Calculated properties

| Crystal | Space group | Functional | Result |
|---|---|---|---|
| Y2NiAg2 | I4/mmm | r2SCAN | unit-cell volume (Z = 2) 204.3 Å³ |
| Ti5NbMn4 | P4/mmm | r2SCAN | unit-cell volume (10 atoms) 144.2 Å³ |
| Zr8Cr7Si15 | C2 | r2SCAN | unit-cell volume (60 atoms) 909.0 Å³ |
| half-Heusler ZrCoSb | - | LDA | unit-cell volume (12 atoms) 213.5 Å³ |